## TaNb₂MoCo₂ [Fmm2, #42]
SevenNet-l3i5 (machine-learned potential) results
remark: without LO-TO splitting
highest phonon wavenumber at q = 0 (without LO–TO splitting): 270 1/cm

## interface between Hf₂Si and Ge (100)
DFT (r2SCAN) results
interfacial energy per unit area (γ_int): 0.82 J/m²

## Ba₈Pd₂PtIn [P2/m, #10]
DFT (r2SCAN) results
density of states at the Fermi level: 0.57 per eV per atom

## RbFeOsO₆ [P312, #149]
hybrid DFT (HSE06) results
computed minimum vertical gap between the valence and conduction bands: 1.74 eV
computed E_gap with SO coupling: 1.64 eV

## calcium magnesium metasilicate (CaMgSi₂O₆) [C2/c, #15]
DFT (r2SCAN) results
linear pressure coefficient of E_g: 27.3 meV/GPa
computed slope of E_g versus the natural logarithm of volume: -2.08 eV
bulk modulus B: 76.1 GPa
measured: bulk modulus = 114 GPa (298 K, adiabatic)

## Im-3 IrAs3(100) on Pm-3m SrTiO3(100)
r2SCAN+rVV10 with HSE06 band edges results
hole barrier from IrAs₃ into SrTiO₃: 3.15 eV
electron barrier from SrTiO₃ into IrAs₃: 0.542 eV

## La₅MgGa₄ [P4/mmm, #123]
DFT (r2SCAN) results
partial DOS of La 5d states at E_F per eV and La atom: 0.74
partial DOS of La 4f states at E_F per eV and La atom: 0.11
partial DOS of Ga 4s states at E_F per eV and Ga atom: 0.040
partial DOS of Ga 4p states at E_F per eV and Ga atom: 0.36

## Sm₂Ti₂O₅S₂ [I4/mmm, #139], antisite S on the O sublattice, site 2a at 0 0 0
hybrid DFT (HSE06) results
remark: 4f levels left out
transition level (2+/0) above E_v: 0.09 eV
transition level (2+/0) below E_c: 1.88 eV

## Mg₂CdO₃ [Cc, #9]
DFT (r2SCAN) results
electron mass in a direction 2° away from the perpendicular to the b–c plane: 0.32 m₀
m_e* perpendicular to that axis: 0.33 m₀

## Cu₂MgGeSe₄ [I4̄2m, #121]
DFT (r2SCAN) results
pressure derivative of the highest mode frequency: 5.9 cm-1/GPa
Grüneisen parameter γ_i of the highest-wavenumber mode: 1.29
lowest mode Grüneisen parameter γ_i, excluding modes below 50 cm-1: -2.2
incompressibility: 63 GPa

## Y₂ScAlC [P4/mmm, #123]
DFT (r2SCAN) results
CIE 1976 lightness: 75
CIELAB a*: 2
colour coordinate b*: -5
chroma (C*_ab): 5

## BaRh2Si9 [C2/c], Ge on Si's site, site 4e at 0 0.75 0.25, in the growth that favours it most
r2SCAN with HSE06 band edges results
formation energy (charge 0, Fermi level at VBM): 0.31 eV

## CeNiC2 [Amm2]
DFT (r2SCAN) results
net spin moment: 0.00 μ_B/atom

## beta-gallium(III) oxide, Sn replacing Ga paired with a vacant Ga site
PBE0 results
remark: Sn_Ga–v_Ga can rearrange into a lower defect; v_Ga can rearrange into a lower defect
E_bind for Sn_Ga• + Va_Ga′ -> (Sn_Ga–Va_Ga)× (isolated defects minus complex): 0.84 eV
E_bind for Sn_Ga• + Va_Ga′′′ -> (Sn_Ga–Va_Ga)′′ (isolated defects minus complex): 1.54 eV

## glassy germanium-phosphorus-tellurium (39 at.% Ge, 5 at.% P and 56 at.% Te)
r2SCAN+rVV10 results
remark: a learned potential made the glass; this method failed its lab check; its conductivities tend to be low
κ_AF at 100 K: 0.142 W/(m K)
κ_AF at 150 K: 0.148 W/(m K)
κ_AF at 200 K: 0.150 W/(m K)
κ_AF at 250 K: 0.151 W/(m K)
κ_AF at 400 K: 0.152 W/(m K)
κ_AF at 500 K: 0.152 W/(m K)

## monoclinic LuAM
DFT (r2SCAN) results
average volume per atom: 12.9 Å^3/atom